Task: estimate the PET-OMat-S (machine-learned potential) result for AgCr4MnSe8 in #216.
Answer: V/N 21.7 Å³ per atom